CrVCl$_4$ (space group C2/c, monoclinic)
functional: r2SCAN+U
heat of formation: -1.5 eV atom⁻¹

rock-salt LiCl
functional: DFT (r2SCAN)
wavenumber of the highest-lying longitudinal polar phonon: 400 cm-1
experimental value: zone-centre LO phonon = 398 cm⁻¹ (NaCl type, infrared reflectivity oscillator fit)

Ti$_2$Ru$_3$Si (space group Cmmm, orthorhombic)
functional: DFT (r2SCAN)
real part of the dielectric constant at a wavelength of 633 nm: 25
imaginary part of the dielectric function at 633 nm: 27

rhombohedral Ba$_2$NF(10$\bar{1}$1)/rhombohedral BaGeF$_6$(01$\bar{1}$2)
functional: r2SCAN+rVV10
work of separation: 0.64 J m-2
shortest film–substrate distance: 2.46 Å
interfacial dipole energy: -1.28 eV

Cu$_2$MnSbO$_4$ (space group P$\bar{3}$m1, trigonal)
functional: r2SCAN+U
heat of formation: -1.0 eV atom⁻¹

Ti$_4$ZnAlC$_2$ (space group P$\bar{6}$m2, hexagonal)
functional: DFT (r2SCAN)
ρ × λ (worst axis): 48.3 ×10⁻¹⁶ Ω m²

CaMgNiH4 (space group P213)
functional: DFT (r2SCAN)
electron effective mass m$_n$* (density of states): 8.7 m_e
N$_c$ at room temperature: 6.4e+20 cm⁻³
gap to the next-higher conduction band: 0.00 eV
hole effective mass: 1.9 m_e
m$_{dh}$*: 10 m_e
valence band effective density of states N$_v$ at room temperature: 8.1e+20 cm⁻³

NdCdGa (space group P$\bar{6}$2m, hexagonal)
functional: DFT (r2SCAN)
interband ε$_2$ at 3 eV: 15
interband ε$_2$ at 5 eV: 7.7

YFeAl (space group Amm2)
functional: DFT (r2SCAN)
remark: metallic, and in good metals electrons carry most of the heat
B/G: 1.48
longitudinal elastic wave velocity (v$_l$): 5.52 km/s
transverse speed of sound: 3.29 km/s
average elastic wave velocity v$_m$: 3.64 km/s
θ$_{Debye}$: 409 K
κ$_{min}$: 0.96 W m⁻¹ K⁻¹

SrMg$_2$N$_2$ (space group P$\bar{3}$m1, trigonal), 300 K
functional: DFT (r2SCAN)
third-order force as a percentage of the second-order force for classical thermal displacements: 15
percent of heat-carrying phonon scattering due to four-phonon processes: 6
Wigner coherence term as a percentage of total κ$_L$: 2

orthorhombic BaTiOF4 (space group Pbcm, no. 57), (110) surface plane, terminated by F over Ba, from the bulk band edges
functional: DFT (r2SCAN)
surface ionisation energy: 7.2 eV

Sn2S3 (space group P21/m)
functional: r2SCAN with spin–orbit coupling
remark: The undoped crystal's own electrons and holes change the coefficient by 10 μV/K or more up to 10¹⁸ per cm³ at 600 K and up to 10¹⁹ at 900 K, and the second set's often at heavier doping and lower temperature too. Those values, of which some even have their sign reversed, hang on the gap, and on giving electrons and holes the same relaxation time. r2SCAN usually makes a gap too narrow. HSE06 gives these bands a gap of 0.95 eV
S (undoped, 900 K): -80 uV/K

monoclinic Mo2VReS8 (space group Cm, no. 8)
functional: rVV10
DOS near E$_F$ (about ±0.4 eV): 0.454 states/eV per atom

Ca$_2$MgAg$_4$Al$_3$ (space group P$\bar{4}$m2, tetragonal)
functional: DFT (r2SCAN)
modulus of the magnesium nuclear quadrupole coupling e²Qq/h: 2.28 MHz
max. NQR freq. (Mg): 0.684 MHz

YRh$_2$In (space group P4/mmm, tetragonal)
functional: DFT (r2SCAN)
heat of formation: -0.7 eV atom⁻¹

RbBaBr$_3$ (space group Pmmn, orthorhombic), Rb-site Cs, substitution level 1/6
functional: hybrid DFT (HSE06)
substitution energy E$_{sub}$: -0.1 eV